Q: What does r2SCAN+rVV10 give for amorphous Si–B–N–H (15 at.% Si, 22 at.% B, 31 at.% N and 32 at.% H, 1.967 g/cc) (remark: a learned potential made the glass)?
A: The ε∞ is 3.55 and the static dielectric constant κ is 5.61.